Calculated properties

Cs2MnFeCl6 [C2/m] was studied in r2SCAN+rVV10, where its total spin moment equals 5.0 μB per formula unit.
Mn9AgIr2N3 [P-3m1] was studied in PBE (remark: another spin order may be lower), where its magnetic moment equals 28.31 μB/formula unit.
K2BaMnV2O8 [P-3m1] was studied in r2SCAN+U, where its magnetic moment equals 5.00 μB/formula unit.
Th2AsN2 [P-3m1] was studied in r2SCAN, where its net moment per formula unit equals 0.48 μB.
CsNaVCl6 [C2] was studied in r2SCAN+U+rVV10, where its total magnetic moment per formula unit equals 1.00 μB.
Within r2SCAN+rVV10, HgSn6As18 [R-3m] is found to have a total spin moment of 0.00 μB/formula unit.
MnIr3 [P63/mmc] was studied in TM (remark: not the ground state), where its total spin moment equals 1.97 μB per formula unit.
PdTlPb6 [I4/m] was studied in r2SCAN, where its net magnetic moment equals 0.00 μB per formula unit.
Within r2SCAN, MnFeS3 [P21/m] (remark: other calculations of this phase find no net moment) is found to have a net magnetic moment of 7.02 μB per formula unit.
La2CoSiO6 [P4/mmm] was studied in PBE (remark: another spin order may be lower), where its magnetic moment per formula unit equals 1.40 μB.
Within r2SCAN, Mo7MnC4 [P1] is found to have a total spin moment of 0.00 μB/formula unit.
Within r2SCAN+rVV10, Ga2BiSe [I41/amd] is found to have a magnetic moment of 0.00 μB/formula unit.